Ti₄P₇ (No. 6) by DFT (r2SCAN) → unit cell volume (11 atoms) 165.2 Å³, volume per atom 15.02 Å³